Computed values

Formula & Symmetry & Case & Functional & Remark & Density of electronic states g(E) within roughly 0.4 eV on either side of the Fermi level [states/eV per atom] \\
\hline
Au4In3Sb & Pmm2 & Hg substituting for Au (next to 2 Au, 3 In and 4 Sb), 12.5% Hg & r2SCAN meta-GGA & doubtful & 0.362 \\